Simulation summary

Tl9InTe6 [I4/m] by r2SCAN+rVV10 -> DOS at the Fermi level (SOC included) 0.03 per eV per atom
Sb8Te3 [R-3m, rhombohedral] by rev-vdW-DF2 -> D_calc 6.42 g/cm³, density of states at the Fermi level 0.07 per eV per atom